DFT results

* PtZnGe [P4/nmm]: r2SCAN energy above hull 80 meV/atom, cohesive energy 4.02 eV/atom, states at Fermi level 0.28 per eV per atom, unenhanced Sommerfeld coefficient 1.98 mJ/(mol K²), density 11.78 g/cm³, formation energy with spin-orbit coupling -0.329 eV/atom
* Mo2RuNiSi2 [F-43m]: PBEsol+DMFT electronic heat capacity coefficient γ 23.814 mJ/(mol K²)
* BaNdMn2O6 [P4/mmm]: r2SCAN+U energy above hull 12 meV/atom, states at Fermi level 0.09 per eV per atom, unenhanced Sommerfeld coefficient 2.2 mJ/(mol K²), density 6.86 g/cm³, net moment without 4f moments 7 μB per formula unit
* indium niobate (InNbO4) [C2/m]: PET-OMAD-S (machine-learned potential) mean linear thermal expansion coefficient at 300 K 2.667 10⁻⁶/K, mean Grüneisen parameter at 300 K 0.549, heat capacity at constant pressure at 300 K 116.52 J/(mol K), entropy at 298.15 K 126.90 J/(mol K)
* SnNb4Ta3 [P4/mmm]: r2SCAN energy above hull 93 meV/atom, cohesive energy 6.65 eV/atom, states at Fermi level 0.93 per eV per atom, unenhanced Sommerfeld coefficient 17.60 mJ/(mol K²), density 11.62 g/cm³, formation energy with spin-orbit coupling -0.046 eV/atom
* RuRhBaO6 [P312]: r2SCAN vibrational entropy (50 K) 20.7 J/(mol K), vibrational entropy (100 K) 56.7 J/(mol K), vibrational entropy (200 K) 128.7 J/(mol K), vibrational entropy (298 K) 189.9 J/(mol K), vibrational entropy (600 K) 324.9 J/(mol K), vibrational entropy (1000 K) 434.7 J/(mol K)
* In2CdNi9 [P-3m1], fixed Pt9CdIn2 cell: PBEsol+DMFT electronic heat capacity coefficient γ 308.6 mJ/(mol K²)
* dicalcium aluminate (Ca2Al2O5) [Ima2]: r2SCAN isochoric heat capacity (50 K) 12.6 J/(mol K), isochoric heat capacity (100 K) 54.0 J/(mol K), isochoric heat capacity (200 K) 123.3 J/(mol K), isochoric heat capacity (298 K) 162.9 J/(mol K), isochoric heat capacity (600 K) 204.3 J/(mol K), isochoric heat capacity (1000 K) 216.9 J/(mol K)
* Mg4GeSn [R-3m]: r2SCAN entropy at 298.15 K 187.44 J/(mol K)
* NbTiGe [P-62m]: r2SCAN energy above hull 0.0 meV/atom, cohesive energy 5.62 eV/atom, states at Fermi level 0.55 per eV per atom, unenhanced Sommerfeld coefficient 3.90 mJ/(mol K²), density 7.18 g/cm³
* ZnCuHf [P-6m2]: r2SCAN energy above hull 64 meV/atom, cohesive energy 4.10 eV/atom, states at Fermi level 0.73 per eV per atom, unenhanced Sommerfeld coefficient 5.13 mJ/(mol K²), density 10.84 g/cm³, formation energy with spin-orbit coupling -0.191 eV/atom
* Ga3VTi4 [I4/mmm]: r2SCAN energy above hull 59 meV/atom, cohesive energy 4.42 eV/atom, states at Fermi level 0.28 per eV per atom, unenhanced Sommerfeld coefficient 5.20 mJ/(mol K²), density 6.12 g/cm³
* WNb2 [Fmmm]: r2SCAN energy above hull 21 meV/atom, cohesive energy 6.96 eV/atom, states at Fermi level 0.95 per eV per atom, unenhanced Sommerfeld coefficient 6.72 mJ/(mol K²), density 11.91 g/cm³, formation energy with spin-orbit coupling -0.011 eV/atom
* triclinic magnesium pyrovanadate (Mg2V2O7): r2SCAN, quasi-harmonic to first order, at constant pressure, with the electrons' part, if any heat capacity at constant pressure at 300 K by r2SCAN 201 J/(mol K); vs experimental value: heat capacity = 203.47 J/(mol K) (triclinic, 298 K)
* SrY3Fe4O12 [Pm]: r2SCAN+U energy above hull 27 meV/atom, states at Fermi level 0.14 per eV per atom, unenhanced Sommerfeld coefficient 6.8 mJ/(mol K²), density 5.62 g/cm³
* MgPt2 [Cmcm]: r2SCAN energy above hull 52 meV/atom, cohesive energy 5.03 eV/atom, states at Fermi level 0.44 per eV per atom, unenhanced Sommerfeld coefficient 3.15 mJ/(mol K²), density 14.86 g/cm³, formation energy with spin-orbit coupling -0.638 eV/atom
* VSn2Se6 [R-3]: PBEsol+DMFT (remark: not the ground state) electronic heat capacity coefficient γ 14.589 mJ/(mol K²)
* In4ZnAg3La2 [P-4m2]: r2SCAN energy above hull 25 meV/atom, cohesive energy 3.17 eV/atom, states at Fermi level 0.50 per eV per atom, unenhanced Sommerfeld coefficient 11.8 mJ/(mol K²), density 7.74 g/cm³
* Sc2CeRb2S6 [C2/m]: r2SCAN+rVV10 isochoric heat capacity (50 K) 73 J/(mol K), isochoric heat capacity (100 K) 160 J/(mol K), isochoric heat capacity (200 K) 233 J/(mol K), isochoric heat capacity (298 K) 254 J/(mol K), isochoric heat capacity (600 K) 270 J/(mol K), isochoric heat capacity (1000 K) 273 J/(mol K)
* Ti3HfN4 [Cmmm]: r2SCAN isochoric heat capacity (50 K) 15.2 J/(mol K), isochoric heat capacity (100 K) 54.4 J/(mol K), isochoric heat capacity (200 K) 116.8 J/(mol K), isochoric heat capacity (298 K) 151.2 J/(mol K), isochoric heat capacity (600 K) 184.8 J/(mol K), isochoric heat capacity (1000 K) 194.4 J/(mol K)
* GaSiO3 [P-31m]: r2SCAN isochoric heat capacity (50 K) 6.0 J/(mol K), isochoric heat capacity (100 K) 22.0 J/(mol K), isochoric heat capacity (200 K) 55.0 J/(mol K), isochoric heat capacity (298 K) 79.5 J/(mol K), isochoric heat capacity (600 K) 109.5 J/(mol K), isochoric heat capacity (1000 K) 118.5 J/(mol K)
* Ni4Zr2HfGe4 [Immm]: r2SCAN energy above hull 19 meV/atom, cohesive energy 5.44 eV/atom, states at Fermi level 0.32 per eV per atom, unenhanced Sommerfeld coefficient 8.2 mJ/(mol K²), density 8.99 g/cm³, formation energy with spin-orbit coupling -0.721 eV/atom
* Ir2CaBa7O12 [R32]: r2SCAN isochoric heat capacity (50 K) 125 J/(mol K), isochoric heat capacity (100 K) 257 J/(mol K), isochoric heat capacity (200 K) 411 J/(mol K), isochoric heat capacity (298 K) 475 J/(mol K), isochoric heat capacity (600 K) 528 J/(mol K), isochoric heat capacity (1000 K) 541 J/(mol K)
* Ba6Si2I3Cl [C2/m]: r2SCAN+rVV10 energy above hull 42 meV/atom, cohesive energy 3.79 eV/atom, states at Fermi level 0.12 per eV per atom, unenhanced Sommerfeld coefficient 3.4 mJ/(mol K²), density 4.34 g/cm³, formation energy with spin-orbit coupling -1.398 eV/atom